Simulation summary

K2BeO2 [I4/mmm] / BEEF-vdW / conventional cell volume: 194.6 Å³ / number of atoms in the cell: 10
InAu2ZnAl [P3m1] / DFT-LDA / conventional cell volume: 92.13 Å³ / number of atoms in the cell: 5 / volume per atom: 18.43 Å³
TaRuN2 [P63/mmc] / DFT (PBEsol) / conventional cell volume: 81.39 Å³ / number of formula units Z: 2
Zr4InO2S [P-6m2] / r2SCAN+D3(BJ)-ATM / conventional cell volume: 126.5 Å³ / number of formula units Z: 1
Co7Ge [Fm-3m] / DFT (r2SCAN) / conventional cell volume: 357.4 Å³ / number of atoms in the cell: 32
Nb6Ni16Ge3As4 [R-3m] / DFT (r2SCAN) / conventional cell volume (hexagonal axes): 1098 Å³ / number of atoms in the cell: 87
SrGeSeS [Pmc21] / r2SCAN+rVV10 / conventional cell volume: 194.3 Å³ / number of formula units Z: 2
Ni2AuIn [P4/mmm] / OFR2 / conventional cell volume (Z = 1): 56.72 Å³
Ta [Im-3m] / revTPSS / conventional cell volume (2 atoms): 35.47 Å³
BiF3 [P63/mmc] / DFT (r2SCAN) / conventional cell volume (Z = 2): 103.1 Å³ / volume per atom: 12.89 Å³
HfSSe [P-3m1] / PBE+D3(BJ) (remark: doubtful) / conventional cell volume: 137.6 Å³ / number of atoms in the cell: 6
cinnabar (HgS) [P3221] / r2SCAN+D4 / conventional cell volume: 146.7 Å³ / number of formula units Z: 3
Mg2HfB6 [P6/mmm] / DFT (r2SCAN) / conventional cell volume: 87.57 Å³ / number of formula units Z: 1
Sr2V2O7 [C2/m] / vdW-DF-C09 / conventional cell volume: 351.9 Å³ / number of atoms in the cell: 22 / volume per atom: 16.00 Å³
LaAl12O19 [P63mc] / DFT (r2SCAN) / conventional cell volume: 598.4 Å³ / number of atoms in the cell: 64 / volume per atom: 9.350 Å³
Sn2GeSi [P-4m2] / GFN1-xTB (tight binding) / conventional cell volume: 111.8 Å³ / number of formula units Z: 1 / volume per atom: 27.95 Å³
ErAlO3 [R-3c] / rigid-ion Morse (force field) / conventional cell volume (hexagonal axes): 306.5 Å³ / number of formula units Z: 6
CaO [I4/m] / DFT (r2SCAN) / conventional cell volume (48 atoms): 725.8 Å³
YZnCuSi2 [I-4m2] / DFT (PBEsol) / conventional cell volume: 159.0 Å³ / number of formula units Z: 2
In2Ga3As2Bi3 [Imm2] / SevenNet-0 (machine-learned potential) / conventional cell volume (Z = 2): 633.8 Å³
ZrPdSi [P-62m] / DFT (r2SCAN) / conventional cell volume (9 atoms): 148.3 Å³ / volume per atom: 16.48 Å³
C6H8N2O2 [P21/c] / r2SCAN+rVV10 / conventional cell volume: 298.8 Å³ / number of atoms in the cell: 36
Co5NiSe8 [F-43m] / DFT (PBEsol) / conventional cell volume: 913.3 Å³ / number of atoms in the cell: 56 / volume per atom: 16.31 Å³
YB4 [P4/mbm] / revPBE / conventional cell volume (Z = 4): 206.0 Å³ / volume per atom: 10.30 Å³
Li4NiFe3O8 [C2] / DFT (r2SCAN) / conventional cell volume (Z = 2): 279.0 Å³ / volume per atom: 8.720 Å³
Mn7Pd9 [I4/mmm] / DFT (r2SCAN) / conventional cell volume (32 atoms): 473.0 Å³
TiAl [Pmma] / DFT (PBEsol) / conventional cell volume (8 atoms): 127.6 Å³ / volume per atom: 15.95 Å³
CsAu2Cl3 [Cmcm] / DFT (r2SCAN) / conventional cell volume (24 atoms): 730.5 Å³
PtGeI6 [R-3] / r2SCAN+D4 / conventional cell volume (hexagonal axes): 946.8 Å³ / number of formula units Z: 3
Sr2TiPbO6 [P4/mmm] / DFT (PBEsol) / conventional cell volume (Z = 1): 134.8 Å³
HfIn3N4 [Pm-3m] / DFT (PBE) / conventional cell volume (Z = 1): 104.7 Å³
CdZn2S3 [Cmc21] / PET-MAD-S 1.6 (machine-learned potential) / conventional cell volume: 513.0 Å³ / number of formula units Z: 4